First-principles data

[r²SCAN] Mn-Pt compound Mn2Pt [Cmmm]: volumetric mass density = 11.52 g/cm³, decomposition energy ΔEd (compound minus competing phases) = 16 meV per atom, energy of cohesion = 4.61 eV per atom, total DOS at the Fermi energy = 0.44 per eV per atom
[HSE06+D3] TeAsI [C2]: volumetric mass density = 5.483 g/cm³, mean NN distance = 2.733 Å, a-axis lattice constant = 13.76 Å, lattice parameter b = 8.187 Å, c = 9.736 Å, interaxial angle β in the conventional cell = 133.3 deg